Calculated properties

LaCu2InSi in P4/nmm by r²SCAN → elastic constant (C11) 172 GPa, elastic constant (C12) 46.0 GPa, elastic constant (C13) 69.0 GPa, elastic constant (C33) 147 GPa, elastic constant (C44) 64.9 GPa, elastic constant (C66) 54.8 GPa